First-principles data

bixbyite indium(III) oxide, carbon at the oxygen position complexed with magnesium at the indium position by HSE06 (remark: C_O–Mg_In(+3) has rearranged away from the named sites; shallow levels aren't counted) -> lowest stable charge 3 e
MgO (space group Fm-3m), B on Mg's site next to N on O's site by HSE06 (remark: shallow levels aren't counted) -> lowest stable charge -2 e
ferroelectric orthorhombic hafnia, lutetium at the hafnium position by HSE06 (remark: shallow levels aren't counted) -> lowest stable charge -1 e
zinc-blende InP (space group F-43m), S on P's site next to a vacancy of P by HSE06 (remark: the host may rearrange around S_P–v_P(0); shallow levels aren't counted) -> lowest stable charge 0 e
IGZO (InGaZnO4) (space group P2/m), magnesium at the zinc position complexed with tungsten at the indium position, long-range-ordered alloy by HSE06 (remark: shallow levels aren't counted) -> lowest stable charge 1 e
wurtzite zinc(II) oxide (space group P6_3mc), nitrogen at the oxygen position by HSE06 (remark: shallow levels aren't counted) -> lowest stable charge -1 e
monoclinic zirconium dioxide, silicon at the zirconium position complexed with fluorine at an interstitial site by HSE06 (remark: some electrons of Si_Zr–F_i(-3) may be the host's own; Si_Zr–F_i can rearrange into a lower defect; shallow levels aren't counted) -> lowest stable charge -3 e
rutile (titania), magnesium at the titanium position complexed with a missing oxygen atom by HSE06 (remark: sensitive to the host's soft mode; shallow levels aren't counted) -> lowest stable charge -1 e